compound & symmetry & method & result \\
\hline
tetragonal Cd1 Hg1 Te2 & P$\bar{4}$m2, no. 115 & Stillinger-Weber (force field) & cell volume 135.4 Å³; number of formula units Z 1 \\
tetragonal Al4 Ni5 W1 & P4/mmm, no. 123 & r²SCAN & cell volume (10 atoms) 119.6 Å³ \\
In5Ge3 & P21/m & r²SCAN & cell volume (64 atoms) 1661 Å³ \\
orthorhombic Ag5 Co1 Sn2 & Pmm2, no. 25 & LDA & cell volume (Z = 1) 132.5 Å³ \\
monoclinic Bi1 In1 Te1 & P2$_1$/m, no. 11 & r2SCAN+rVV10 & cell volume (6 atoms) 203.6 Å³ \\
orthorhombic Cd1 Ga3 & Cmmm, no. 65 & PBEsol & cell volume 149.8 Å³; number of formula units Z 2 \\
trigonal copper aluminum selenide & P3m1, no. 156 & SevenNet-0 (machine-learned potential) & cell volume 89.97 Å³; number of atoms in the cell 4 \\
trigonal Au1 Cu3 Sn4 & P$\bar{3}$m1, no. 164 & r²SCAN & cell volume 157.2 Å³; number of atoms in the cell 8 \\
tetragonal Cu4 Ta3 & I4/mmm, no. 139 & MACE-MPA-0 (machine-learned potential) & cell volume (Z = 2) 206.0 Å³ \\
CaCo2N2 & Immm & r²SCAN & cell volume 121.7 Å³; number of atoms in the cell 10 \\
Ti2Pt2Pd & P4/mbm & MACE-MPA-0 (machine-learned potential) & cell volume (Z = 2) 161.8 Å³ \\
monoclinic I3 La3 Ru1 & P2$_1$/m, no. 11 & r2SCAN+rVV10 & cell volume 509.2 Å³; number of atoms in the cell 14 \\
hexagonal Al1 Au2 & P6$_3$/mmc, no. 194 & BEEF-vdW & cell volume (Z = 2) 104.6 Å³ \\
tetragonal Cu2 Pt1 W1 & P4/mmm, no. 123 & r²SCAN & cell volume 55.15 Å³; number of formula units Z 1; volume per atom 13.79 Å³ \\
TaNbN2 & P-6 & PBEsol & cell volume 134.7 Å³; number of formula units Z 3 \\
monoclinic Na6 Sn2 Zn1 & C2/m, no. 12 & PBE & cell volume 518.3 Å³; number of formula units Z 2 \\